Computed values

- NbGa3(001) (I4/mmm)/strontium titanate (100) (Pm-3m) interface: r²SCAN+rVV10 shortest distance across 2.15 Å, interface dipole 0.106 eV
- CoPt(100) (P4/mmm)/zirconia(110) (Fm-3m) interface: r²SCAN+rVV10 shortest distance across 1.93 Å, interface dipole 1.31 eV
- Fm-3m Ag(110) on C2/c YNbO4(010): r²SCAN+rVV10 shortest distance across 2.35 Å, interface dipole 0.320 eV
- Fd-3m ZnGa2O4(100) on Fm-3m KH(100): r²SCAN+rVV10 shortest distance across 1.71 Å, interface dipole 2.83 eV
- titanium monoxide (201) (C2/m)/BaCu4S3(011) (Cmcm) interface: r²SCAN+rVV10 shortest distance across 1.97 Å, interface dipole -1.23 eV
- NdPt2(100) (Fd-3m)/Ba3P4(110) (Fdd2) interface: r²SCAN+rVV10 shortest distance across 2.41 Å
- Ni5Ge3(110) (C2)/HZO(101) (P-1) [baddeleyite (-101)] interface: r²SCAN+rVV10 shortest distance across 1.87 Å, interface dipole 0.74 eV
- zirconium monotelluride (10-10) (P-6m2)/bismuth metasilicate (100) (Cmc21) interface: r²SCAN+rVV10 shortest distance across 3.21 Å
- hafnium nitride (100) (Fm-3m)/GeAsSe(001) (Pnna) interface: r²SCAN+rVV10 shortest distance across 2.70 Å, interface dipole -2.44 eV
- FeNi3(110) (Pm-3m)/lanthanum lutetium oxide (001) (Pnma) interface: r²SCAN+rVV10 shortest distance across 1.94 Å, interface dipole 1.90 eV
- Y2MoO6(100) (C2/c)/copper niobium sulfide (100) (P-43m) interface, coincidence cell 2: r²SCAN+rVV10 shortest distance across 1.86 Å
- titanium nitride (100) (Fm-3m)/CaMg2Bi2(10-11) (P-3m1) interface: r²SCAN+rVV10 shortest distance across 2.15 Å, interface dipole -0.423 eV
- HgCdTe2(001) (P-4m2) [zincblende (100)]/gallium nitride (100) (F-43m) interface: r²SCAN+rVV10 shortest distance across 2.05 Å
- tantalum disilicide (0001) (P6422)/hafnium disulfide (0001) (P-3m1) interface: r²SCAN+rVV10 shortest distance across 2.58 Å, interface dipole -0.87 eV
- I4/mmm TiGa3(112) on Ima2 Ca2Ga2O5(010): r²SCAN+rVV10 shortest distance across 1.83 Å, interface dipole 0.32 eV
- Pa-3 PdAs2(110) on F-43m BAs(110): r²SCAN+rVV10 shortest distance across 2.03 Å, interface dipole -0.408 eV